Simulation summary

DFT (PBEsol) run on Ta2NbCN2 in P3m1 finished: volume of the unit cell (Z = 1) = 64.99 Å³, volume per atom = 10.83 Å³
PET-OMat-S (machine-learned potential) run on 4H-Ge in P6₃/mmc finished: volume of the unit cell = 191.8 Å³, number of atoms in the cell = 8, volume per atom = 23.97 Å³